First-principles data

[DFT-r2SCAN] AlScMgO₄ (space group R3m, no. 160) (remark: signs depend on the cell's orientation): ionic contribution to the electro-optic coefficient r22 = 0.57 pm/V, ionic contribution to the electro-optic coefficient r33 = 0.32 pm/V, ionic contribution to the electro-optic coefficient r13 = 0.21 pm/V, ionic contribution to the electro-optic coefficient r51 = -0.08 pm/V
[r2SCAN and r2SCAN+rVV10] AlCuTe₂ (space group I-42d, no. 122) (remark: signs depend on the cell's orientation): ionic contribution to the electro-optic coefficient r41 = -0.31 pm/V, ionic contribution to the electro-optic coefficient r63 = -0.21 pm/V
[DFT-r2SCAN] BaGe₄O₉ (space group P321, no. 150) (remark: signs depend on the cell's orientation): ionic contribution to the electro-optic coefficient r11 = 0.30 pm/V, ionic contribution to the electro-optic coefficient r41 = 0.29 pm/V
[r2SCAN and r2SCAN+rVV10] Sr2ZnAsP (space group Cmc21) (remark: signs depend on the cell's orientation): ionic contribution to the electro-optic coefficient r42 = -0.37 pm/V, ionic contribution to the electro-optic coefficient r13 = 0.41 pm/V, ionic contribution to the electro-optic coefficient r23 = 0.85 pm/V, ionic contribution to the electro-optic coefficient r51 = 0.02 pm/V, ionic contribution to the electro-optic coefficient r33 = -1.35 pm/V
[r2SCAN and r2SCAN+rVV10] Mg3Si4O10(O2) (space group Cc) (remark: signs depend on the cell's orientation): ionic contribution to the electro-optic coefficient r33 = 0.01 pm/V, ionic contribution to the electro-optic coefficient r62 = -0.01 pm/V, ionic contribution to the electro-optic coefficient r13 = 0.01 pm/V, ionic contribution to the electro-optic coefficient r23 = 0.00 pm/V, ionic contribution to the electro-optic coefficient r42 = 0.00 pm/V, ionic contribution to the electro-optic coefficient r51 = 0.00 pm/V
[DFT-r2SCAN] sodalite-type Al₆Sr₄O₁₂S (remark: signs depend on the cell's orientation): ionic contribution to the electro-optic coefficient r41 = 0.87 pm/V